Simulation summary

Formula & Symmetry & Method & Result \\
\hline
ScCuAl & #38 & r2SCAN meta-GGA & RMS Fermi velocity v$_{F}$,rms 2.61 10⁵ m/s; plasma frequency ω$_{p}$ along a 2.41 eV; plasma energy along the b direction 2.76 eV; ω$_{p}$ (E ∥ c) 3.17 eV \\
1T-TaS$_{2}$ & #164 & r2SCAN meta-GGA & RMS Fermi velocity v$_{F}$,rms 5.94 10⁵ m/s; plasma frequency ω$_{p}$ along a 5.70 eV; plasma energy along the b direction 5.70 eV; ω$_{p}$ (E ∥ c) 2.07 eV; r2SCAN mean in-plane plasma frequency ω$_{p}$,∥ 5.70 eV \\